DFT results

Formula & Space group & Case & Theory & Remark & Result \\
\hline
γ-O2Se & - & - & r2SCAN+rVV10 & - & average vibrational frequency of the selenium atoms 233 cm^-1; average vibrational frequency of the oxygen atoms 428 cm^-1 \\
LaTlSe2 & R-3m & - & LDA & - & atomic volume 29.7 A^3/atom \\
DyNdS3 & Pnma & - & HSE06 & 4f levels left out & calculated electronic band gap 1.50 eV \\
ordered Mg0.4Zn0.6Se & I4/mmm & - & PBEsol & - & formation energy per atom -0.74 eV atom⁻¹ \\
CrRh & Pmma & - & r²SCAN & - & magnetization M 0.00 μB/atom \\
Cl6Cs2RbY & Fm-3m & - & an estimate of Ce³⁺'s light (r2SCAN+U ΔSCF and a learned potential's force constants, scaled to measurement) & - & estimated Ce³⁺ 5d→4f emission energy 3.54 eV \\
CaF6Sn2 & P-1 & V_F, crystallographic site 2i, (x, y, z) = (0.14, 0.92, 0.4) & HSE06 & - & (+/0) donor level above the valence band 3.08 eV; donor ionization energy (+/0) 1.22 eV; acceptor ionization energy (0/-) 3.44 eV; (0/-) acceptor level below the conduction band 0.86 eV \\
Nb5P4 & I4/m & - & r²SCAN & - & V_zz(P) -2.16 ×10²¹ V/m²; η_Q(P) 0.23 \\